DFT results

monoclinic PuCsGeTe3 [No. 11] by r2SCAN+rVV10 → sizes of spin moments (with spin-orbit coupling, Pu) 4.78 μB, net spin moment (with spin-orbit coupling) 4.87 μB per formula unit